Simulation summary

crystal, symmetry, theory, net magnetic moment [μB/formula unit]
Li₃Ca₃As₂N, P31m, r2SCAN, 0.00